orthorhombic Fe3Pd2Pt (space group Cmmm, #65); r2SCAN with spin-orbit coupling, self-consistent; self-consistent anisotropy constant K in r2SCAN: 2.05 MJ/m³; self-consistent anisotropy energy per magnetic atom in r2SCAN: 0.352 meV